Simulation summary

- LaNbO4 in Cmc21: DFT (r2SCAN) cell volume V 328.3 Å³, number of atoms in the cell 24
- Co2Cu2In3Sb3 in P3m1, No. 156: optPBE-vdW cell volume V 204.5 Å³, number of atoms in the cell 10
- Ni13Mg2Ca3 in R-3m, No. 166: DFT-PBE cell volume V (hexagonal axes, 54 atoms) 758.2 Å³
- AlPt4Ti4Ge3 in P-43m, No. 215: DFT (r2SCAN) cell volume V 211.7 Å³, number of atoms in the cell 12
- Cu2AuLa in R3m, No. 160: DFT (r2SCAN) cell volume V (hexagonal axes) 242.9 Å³, number of atoms in the cell 12
- Hf2CTe2 in I4/mmm, No. 139: rev-vdW-DF2 cell volume V (Z = 2) 255.0 Å³
- PdBi2 in Pnnm: DFT-PBE cell volume V 168.3 Å³, number of atoms in the cell 6, volume per atom 28.05 Å³
- ZrCa2O2Se2 in I4/mmm, No. 139: DFT-PBEsol cell volume V (Z = 2) 261.0 Å³
- Pt3SiGe in Cmcm, No. 63: PET-OMat-S (machine-learned potential) cell volume V (Z = 4) 318.6 Å³
- Bi2GaNi3 in R-3m, No. 166: DFT (r2SCAN) cell volume V (hexagonal axes) 304.2 Å³, number of atoms in the cell 18, volume per atom 16.90 Å³
- In2Si2O7 in C2/m: DFT-PBEsol cell volume V 265.2 Å³, number of atoms in the cell 22
- Au2Ag2Pd4Pt in Immm, No. 71: PET-OMAD-S (machine-learned potential) cell volume V (18 atoms) 278.9 Å³
- rhombohedral perovskite AlLaO3: DFT-PBEsol cell volume V (hexagonal axes, 30 atoms) 323.7 Å³, volume per atom 10.79 Å³
- BaPbHfZrO6 in Pmmm: DFT-PBEsol cell volume V 142.9 Å³, number of formula units Z 1
- Bi4Cd3Ba2 in Cmce, No. 64: DFT (r2SCAN) cell volume V 1161 Å³, number of atoms in the cell 36, volume per atom 32.26 Å³
- Pt2NbTa in Cmmm, No. 65: DFT (r2SCAN) cell volume V 129.1 Å³, number of formula units Z 2